| Compound | Space group | Theory | Remark | Result |
|---|---|---|---|---|
| GeSnO4 | I41md | rigid-ion Morse (force field) | - | unit cell volume 256.5 Å³; number of formula units Z 4 |
| Li2CuFeF6 | P1 | r²SCAN+U | - | cell volume 105.5 Å³; number of formula units Z 1; volume per atom 10.55 Å³ |
| trigonal ordered In0.5Ga0.5P0.75As0.25 | No. 156 | DFT-r2SCAN | - | volume of the unit cell (8 atoms) 188.7 Å³ |
| orthorhombic Cl2 F1 Ni2 O4 Sc1 Sr2 | No. 63 | r²SCAN+rVV10 | - | cell volume V (Z = 4) 704.6 Å³; volume per atom 14.68 Å³ |
| c-boron phosphide | - | r²SCAN-L | - | volume of the conventional unit cell 93.52 Å³; number of formula units Z 4 |
| monoclinic Ge1 O6 Si2 | No. 5 | DFT-PBE | - | volume of the unit cell 245.2 Å³; number of atoms in the cell 18 |
| monoclinic Pt2 Si2 Zn1 | No. 12 | AM05 | - | volume of the unit cell 158.1 Å³; number of atoms in the cell 10 |
| cubic Ba1 Cr1 O6 Sr1 Ta1 | No. 216 | TM | not the ground state | cell volume V (40 atoms) 508.5 Å³ |
| TaW2B6 | R-3m | r²SCAN+SOC | - | unit cell volume (hexagonal axes, 27 atoms) 240.2 Å³ |
| Sc2MgS4 | R3m | DFT-PBEsol | - | volume of the unit cell (hexagonal axes) 466.4 Å³; number of atoms in the cell 21 |
| rhombohedral B3 N2 P1 | No. 155 | DFT (LDA) | - | unit-cell volume (hexagonal axes, 36 atoms) 432.6 Å³ |
| monoclinic As2 B1 K3 | No. 15 | PET-OMat-S+D3(BJ) (machine-learned potential) | - | cell volume V 723.4 Å³; number of atoms in the cell 24 |
| trigonal Al1 As2 K3 O6 | No. 164 | DFT-r2SCAN | - | unit cell volume (Z = 1) 178.4 Å³ |
| monoclinic Sc5 Sn1 Te5 | No. 12 | r²SCAN+rVV10 | - | conventional cell volume 596.9 Å³; number of formula units Z 2 |
| triclinic O14 Pb5 Ti5 | No. 1 | r²SCAN+U | - | cell volume (24 atoms) 336.0 Å³; volume per atom 14.00 Å³ |
| tetragonal Fe1 Ni5 Si1 | No. 123 | DFT-r2SCAN | - | cell volume V (Z = 1) 79.73 Å³; volume per atom 11.39 Å³ |
| monoclinic Mg4 Se15 Te1 Zn12 | No. 8 | r²SCANh | - | cell volume V 1531 Å³; number of formula units Z 2; volume per atom 23.92 Å³ |
| orthorhombic K2PbO3 (potassium plumbate) | No. 36 | r²SCAN+rVV10 | - | unit cell volume 435.4 Å³; number of formula units Z 4 |
| double perovskite Sr2TiMoO6 | No. 225 | DFT-r2SCAN | - | cell volume 489.0 Å³; number of formula units Z 4; volume per atom 12.23 Å³ |
| hexagonal Mo1 P4 Ta1 V2 | No. 187 | DFT-PBE | - | unit-cell volume 229.3 Å³; number of atoms in the cell 16 |
| monoclinic Ag1 Cu3 Ni2 Sn2 | No. 12 | PET-OMat-S (machine-learned potential) | doubtful | volume of the conventional unit cell 233.9 Å³; number of atoms in the cell 16; volume per atom 14.62 Å³ |
| B2 rhodium aluminide | No. 221 | DFT-r2SCAN | - | unit-cell volume (2 atoms) 26.40 Å³; volume per atom 13.20 Å³ |
| rhombohedral Ga1 In1 N2 | No. 166 | TPSS | - | unit-cell volume (hexagonal axes) 134.7 Å³; number of formula units Z 3; volume per atom 11.23 Å³ |
| triclinic Ga3 In1 S2 Se4 | No. 1 | DFT-HSE06 | - | cell volume 258.1 Å³; number of formula units Z 1 |